First-principles data

According to hybrid DFT (HSE06), DyCuOSe (P4/nmm) (remark: 4f levels left out) has a computed direct gap Eg^dir of 2.48 eV and a computed electronic band gap Eg with SOC included of 2.41 eV.
At the r2SCAN+U level, CaCu3O4 (Cmmm) shows a computed direct gap Eg^dir of 1.79 eV.
At the DFT (r2SCAN) level, Rb2Zr(AsO4)2 (P-3) shows a computed direct gap Eg^dir of 5.05 eV.
According to hybrid DFT (HSE06), Fr2Cd2O3 (C2/m) has a computed direct gap Eg^dir of 1.99 eV, a computed electronic band gap Eg with SOC included of 1.95 eV and a computed lowest direct energy gap with spin–orbit effects of 1.95 eV.
At the hybrid DFT (HSE06) level, C13H13NO3 (P-1) shows a computed direct gap Eg^dir of 3.73 eV and a computed electronic band gap Eg with SOC included of 3.73 eV.
At the hybrid DFT (HSE06) level, KAlWO5 (C2/c) shows a computed direct gap Eg^dir of 4.05 eV, a computed electronic band gap Eg with SOC included of 3.95 eV and a computed lowest direct energy gap with spin–orbit effects of 3.98 eV.
According to hybrid DFT (HSE06), K2FeC4O4 (Fddd) has a computed direct gap Eg^dir of 4.69 eV and a computed electronic band gap Eg with SOC included of 4.64 eV.
According to hybrid DFT (HSE06), SrAl2SiO3N2 (P2_12_12_1) has a computed direct gap Eg^dir of 5.29 eV.
At the hybrid DFT (HSE06) level, K2TiTeO6 (Fm-3m) shows a computed direct gap Eg^dir of 3.04 eV.
At the hybrid DFT (HSE06) level, Sr4Al6O12Se (I-43m) shows a computed direct gap Eg^dir of 4.12 eV and a computed electronic band gap Eg with SOC included of 4.03 eV.
At the r2SCAN+rVV10 level, C9H9Cl2N3O3S (P-1) shows a computed direct gap Eg^dir of 4.24 eV.
At the hybrid DFT (HSE06) level, SrHfN2 (P4/nmm) shows a computed direct gap Eg^dir of 2.60 eV, a computed electronic band gap Eg with SOC included of 2.52 eV and a computed lowest direct energy gap with spin–orbit effects of 2.52 eV.
At the hybrid DFT (HSE06) level, Ca2BiI (Fd-3m) shows a computed direct gap Eg^dir of 1.59 eV.
According to DFT (r2SCAN), Na2LiCa3Mg3Sb2AsTe3 (P31m) has a computed direct gap Eg^dir of 2.36 eV.
According to hybrid DFT (HSE06), CuFeCrO4 (P4_122) has a computed direct gap Eg^dir of 2.24 eV.
At the hybrid DFT (HSE06) level, LiEuF4 (I41/a) shows a computed direct gap Eg^dir of 5.43 eV.
At the HSE06+D3 level, boron monosulfide (R3m) shows a computed direct gap Eg^dir of 4.16 eV, a mass per unit volume of 2.71 g/cm3 and an energy relative to competing phases of 7 meV atom⁻¹.
According to hybrid DFT (HSE06), V3Si2O8 (P2_1/c) has a computed direct gap Eg^dir of 1.71 eV, a mass per unit volume of 3.94 g/cm3 and an energy relative to competing phases of 55 meV atom⁻¹.
At the hybrid DFT (HSE06) level, Ba2CaIn2P4 (C2/m) shows a computed direct gap Eg^dir of 1.15 eV and a computed electronic band gap Eg with SOC included of 1.14 eV.
At the DFT (r2SCAN) level, TlCoZrS3 (P2_1/m) shows a computed direct gap Eg^dir of 0.67 eV and a computed electronic band gap Eg with SOC included of 0.61 eV.
At the hybrid DFT (HSE06) level, lithium monophosphide (P2_12_12_1) shows a computed direct gap Eg^dir of 1.82 eV and a computed electronic band gap Eg with SOC included of 1.67 eV.
According to hybrid DFT (HSE06), Mn2V3Sb(PO4)6 (P1) has a computed direct gap Eg^dir of 3.26 eV and a computed electronic band gap Eg with SOC included of 3.21 eV.
According to hybrid DFT (HSE06), C30H22N2S6 (P-1) has a computed direct gap Eg^dir of 0.58 eV, a computed electronic band gap Eg with SOC included of 0.58 eV and a computed lowest direct energy gap with spin–orbit effects of 0.58 eV.
At the r2SCAN+rVV10 level, C16H10N4O4PbS2 (P2/c) shows a computed direct gap Eg^dir of 2.95 eV and a computed electronic band gap Eg with SOC included of 2.92 eV.